First-principles data

Task: estimate the r²SCAN result for WC-type ZrSe (P-6m2).
Answer: cell volume V 40.24 Å³ and number of atoms in the cell 2